First-principles data

[PET-MAD-S 1.6+D3(BJ) (machine-learned potential)] orthorhombic AlAsO4 (No. 65): Hill shear modulus = 162.6 GPa, Hill-averaged Young's modulus = 395.9 GPa, Poisson's ratio (Voigt–Reuss–Hill average) = 0.217, polycrystalline longitudinal sound velocity = 9.334 km s⁻¹, polycrystalline transverse sound velocity = 5.608 km s⁻¹, θD from elastic constants = 891.8 K
[PET-MAD-S 1.6+D3(BJ) (machine-learned potential)] rhombohedral ZnAlPS (No. 160): Hill shear modulus = 41.93 GPa, Hill-averaged Young's modulus = 106.9 GPa, elastic tensor component C11 = 143.1 GPa, elastic tensor component C12 = 50.36 GPa, elastic tensor component C13 = 41.93 GPa, elastic tensor component C33 = 155.3 GPa
[MACE-MPA-0 (machine-learned potential)] Ca2Cu2AsSb (P-6m2): Hill shear modulus = 34.45 GPa, Hill-averaged Young's modulus = 85.89 GPa, elastic tensor component C11 = 128.9 GPa, elastic tensor component C12 = 46.55 GPa, elastic tensor component C13 = 34.60 GPa, elastic tensor component C33 = 60.27 GPa
[MACE-MPA-0 (machine-learned potential)] MgTa2Se6 (Imm2): Hill shear modulus = 26.02 GPa, Hill-averaged Young's modulus = 65.67 GPa, Poisson's ratio (Voigt–Reuss–Hill average) = 0.262, polycrystalline longitudinal sound velocity = 3.555 km s⁻¹, polycrystalline transverse sound velocity = 2.019 km s⁻¹, θD from elastic constants = 229.0 K
[MACE-MPA-0 (machine-learned potential)] orthorhombic CuIrNi2Al4 (No. 25): Hill shear modulus = 63.82 GPa, Hill-averaged Young's modulus = 171.3 GPa, Poisson's ratio (Voigt–Reuss–Hill average) = 0.342, polycrystalline longitudinal sound velocity = 5.826 km s⁻¹, polycrystalline transverse sound velocity = 2.852 km s⁻¹, θD from elastic constants = 408.5 K
[SevenNet-0 (machine-learned potential)] Mg4Cu2S5O (C2/m): Hill shear modulus = 18.21 GPa, Hill-averaged Young's modulus = 49.65 GPa, Poisson's ratio (Voigt–Reuss–Hill average) = 0.364, polycrystalline longitudinal sound velocity = 5.061 km s⁻¹, polycrystalline transverse sound velocity = 2.343 km s⁻¹, θD from elastic constants = 307.3 K
[SevenNet-0 (machine-learned potential)] trigonal BaLaCu2Bi2 (No. 164): Hill shear modulus = 15.20 GPa, Hill-averaged Young's modulus = 41.04 GPa, elastic tensor component C11 = 82.05 GPa, elastic tensor component C12 = 47.72 GPa, elastic tensor component C13 = 32.95 GPa, elastic tensor component C33 = 46.15 GPa
[MACE-MPA-0 (machine-learned potential)] tetragonal ScAl4As5 (No. 82): Hill shear modulus = 20.42 GPa, Hill-averaged Young's modulus = 55.92 GPa, elastic tensor component C11 = 92.77 GPa, elastic tensor component C12 = 57.00 GPa, elastic tensor component C13 = 62.85 GPa, elastic tensor component C33 = 90.27 GPa
[PET-MAD-S 1.6 (machine-learned potential)] rhombohedral Al4BSb5 (No. 160): Hill shear modulus = 32.13 GPa, Hill-averaged Young's modulus = 80.76 GPa, elastic tensor component C11 = 97.46 GPa, elastic tensor component C12 = 32.84 GPa, elastic tensor component C13 = 28.74 GPa, elastic tensor component C33 = 123.9 GPa
[MACE-MPA-0 (machine-learned potential)] tetragonal FePtAuCu (No. 119): Hill shear modulus = 57.67 GPa, Hill-averaged Young's modulus = 155.7 GPa, elastic tensor component C11 = 238.6 GPa, elastic tensor component C12 = 135.0 GPa, elastic tensor component C13 = 153.5 GPa, elastic tensor component C33 = 197.3 GPa
[PET-OMAD-S (machine-learned potential)] tetragonal BeAg2TiS4 (No. 121): Hill shear modulus = 18.23 GPa, Hill-averaged Young's modulus = 50.63 GPa, elastic tensor component C11 = 93.04 GPa, elastic tensor component C12 = 67.36 GPa, elastic tensor component C13 = 65.88 GPa, elastic tensor component C33 = 96.82 GPa
[HSE] tetragonal AlTi4W5 (No. 123) (remark: doubtful): Hill shear modulus = 54.82 GPa, Hill-averaged Young's modulus = 150.2 GPa, elastic tensor component C11 = 239.6 GPa, elastic tensor component C13 = 179.2 GPa, elastic tensor component C33 = 320.1 GPa, Poisson's ratio (Voigt–Reuss–Hill average) = 0.370
[PET-OMat-S (machine-learned potential)] trigonal TiNbNi2Cu2 (No. 164): Hill shear modulus = 58.15 GPa, Hill-averaged Young's modulus = 155.9 GPa, elastic tensor component C11 = 274.6 GPa, elastic tensor component C12 = 145.0 GPa, elastic tensor component C13 = 82.86 GPa, elastic tensor component C33 = 300.6 GPa
[MACE-MPA-0+D3(BJ) (machine-learned potential)] trigonal ScGaAlN3 (No. 156): Hill shear modulus = 123.4 GPa, Hill-averaged Young's modulus = 315.3 GPa, elastic tensor component C11 = 447.3 GPa, elastic tensor component C12 = 156.8 GPa, elastic tensor component C13 = 111.1 GPa, elastic tensor component C33 = 476.8 GPa
[r²SCAN] triclinic MnSnF6 (No. 2): Hill shear modulus = 20.24 GPa, Hill-averaged Young's modulus = 42.20 GPa, highest spin moment of any atom = 4.427 μB, Poisson's ratio (Voigt–Reuss–Hill average) = 0.043, polycrystalline longitudinal sound velocity = 3.212 km s⁻¹, polycrystalline transverse sound velocity = 2.220 km s⁻¹
[PET-OMat-S (machine-learned potential)] trigonal TiNb2MoN4 (No. 156): Hill shear modulus = 198.7 GPa, Hill-averaged Young's modulus = 488.6 GPa, elastic tensor component C11 = 519.5 GPa, elastic tensor component C12 = 158.9 GPa, elastic tensor component C13 = 168.7 GPa, elastic tensor component C33 = 705.7 GPa
[PET-OMat-S (machine-learned potential)] V2MnRu2Ir (I4/mmm) (remark: not the ground state): Hill shear modulus = 71.36 GPa, Hill-averaged Young's modulus = 192.3 GPa, largest normal-mode wavenumber at the simulation cell's Brillouin-zone center = 260.9 cm^-1, Poisson's ratio (Voigt–Reuss–Hill average) = 0.348, polycrystalline longitudinal sound velocity = 5.276 km s⁻¹, polycrystalline transverse sound velocity = 2.550 km s⁻¹
[SevenNet-0 (machine-learned potential)] orthorhombic Mn5Ru (No. 38): Hill shear modulus = 57.63 GPa, Hill-averaged Young's modulus = 161.9 GPa, Poisson's ratio (Voigt–Reuss–Hill average) = 0.404, polycrystalline longitudinal sound velocity = 6.232 km s⁻¹, polycrystalline transverse sound velocity = 2.499 km s⁻¹, θD from elastic constants = 375.9 K
[r²SCAN] double perovskite Sr2GdNbO6: Hill shear modulus = 72.86 GPa, Hill-averaged Young's modulus = 187.0 GPa, highest spin moment of any atom = 6.903 μB, Poisson's ratio (Voigt–Reuss–Hill average) = 0.283
[PET-MAD-S 1.6 (machine-learned potential)] trigonal ZrGe2O6 (No. 162): Hill shear modulus = 119.1 GPa, Hill-averaged Young's modulus = 303.2 GPa, elastic tensor component C11 = 407.2 GPa, elastic tensor component C12 = 168.9 GPa, elastic tensor component C13 = 143.5 GPa, elastic tensor component C33 = 306.5 GPa
[PET-OMAD-S (machine-learned potential)] orthorhombic ZnSiAsP (No. 24): Hill shear modulus = 47.08 GPa, Hill-averaged Young's modulus = 117.9 GPa, energy of mixing ΔE_mix (reference states: ZnSiP2 and ZnSiAs2, both in space group I-42d) = 8.127 meV/atom, Poisson's ratio (Voigt–Reuss–Hill average) = 0.252, polycrystalline longitudinal sound velocity = 5.858 km s⁻¹, polycrystalline transverse sound velocity = 3.372 km s⁻¹
[SevenNet-l3i5 (machine-learned potential)] LaAu2InO4 (C2/m): Hill shear modulus = 21.30 GPa, Hill-averaged Young's modulus = 59.63 GPa, Poisson's ratio (Voigt–Reuss–Hill average) = 0.400, polycrystalline longitudinal sound velocity = 3.916 km s⁻¹, polycrystalline transverse sound velocity = 1.598 km s⁻¹, θD from elastic constants = 206.6 K
[MEAM (force field)] hexagonal Cr3Fe (No. 194): Hill shear modulus = 32.49 GPa, Hill-averaged Young's modulus = 92.02 GPa, elastic tensor component C11 = 229.5 GPa, elastic tensor component C12 = 173.6 GPa, elastic tensor component C13 = 144.3 GPa, elastic tensor component C33 = 261.9 GPa
[PET-OMat-S (machine-learned potential)] AgCuAu3Sn3 (P3m1): Hill shear modulus = 15.30 GPa, Hill-averaged Young's modulus = 42.95 GPa, elastic tensor component C11 = 83.20 GPa, elastic tensor component C12 = 70.84 GPa, elastic tensor component C13 = 57.85 GPa, elastic tensor component C33 = 137.2 GPa
[MACE-MPA-0 (machine-learned potential)] tetragonal RhPt2Cu4Ni (No. 139): Hill shear modulus = 63.14 GPa, Hill-averaged Young's modulus = 168.3 GPa, elastic tensor component C11 = 272.6 GPa, elastic tensor component C12 = 87.30 GPa, elastic tensor component C13 = 148.3 GPa, elastic tensor component C33 = 198.8 GPa
[PET-OMat-S (machine-learned potential)] orthorhombic Sc2Ni4BCSi2 (No. 38): Hill shear modulus = 82.71 GPa, Hill-averaged Young's modulus = 214.7 GPa, Poisson's ratio (Voigt–Reuss–Hill average) = 0.298, polycrystalline longitudinal sound velocity = 7.094 km s⁻¹, polycrystalline transverse sound velocity = 3.806 km s⁻¹, θD from elastic constants = 556.8 K
[LDA] tetragonal K2AlH5 (No. 123): Hill shear modulus = 18.25 GPa, Hill-averaged Young's modulus = 44.00 GPa, elastic tensor component C11 = 49.58 GPa, elastic tensor component C12 = 1.69 GPa, elastic tensor component C13 = 13.93 GPa
[SevenNet-0 (machine-learned potential)] tetragonal Li4ZrS4 (No. 121): Hill shear modulus = 12.48 GPa, Hill-averaged Young's modulus = 31.83 GPa, elastic tensor component C11 = 57.86 GPa, elastic tensor component C12 = 13.86 GPa, elastic tensor component C13 = 15.23 GPa, elastic tensor component C33 = 24.82 GPa
[PET-OMat-S (machine-learned potential)] monoclinic K2CaZnSTe2 (No. 8): Hill shear modulus = 8.57 GPa, Hill-averaged Young's modulus = 22.13 GPa, Poisson's ratio (Voigt–Reuss–Hill average) = 0.292, polycrystalline longitudinal sound velocity = 3.002 km s⁻¹, polycrystalline transverse sound velocity = 1.628 km s⁻¹, θD from elastic constants = 166.0 K
[PET-OMat-S (machine-learned potential)] InSbSnS (R3m): Hill shear modulus = 12.23 GPa, Hill-averaged Young's modulus = 31.68 GPa, elastic tensor component C11 = 61.21 GPa, elastic tensor component C12 = 40.62 GPa, elastic tensor component C13 = 7.50 GPa, elastic tensor component C33 = 29.90 GPa
[MACE-MPA-0 (machine-learned potential)] CaLa2SnO6 (R3): Hill shear modulus = 50.92 GPa, Hill-averaged Young's modulus = 130.2 GPa, elastic tensor component C11 = 199.6 GPa, elastic tensor component C12 = 95.22 GPa, elastic tensor component C13 = 55.25 GPa, elastic tensor component C33 = 118.2 GPa
[SevenNet-l3i5 (machine-learned potential)] GaAsO4 (P21/c): Hill shear modulus = 104.1 GPa, Hill-averaged Young's modulus = 262.4 GPa, Poisson's ratio (Voigt–Reuss–Hill average) = 0.260, polycrystalline longitudinal sound velocity = 7.454 km s⁻¹, polycrystalline transverse sound velocity = 4.245 km s⁻¹, θD from elastic constants = 652.2 K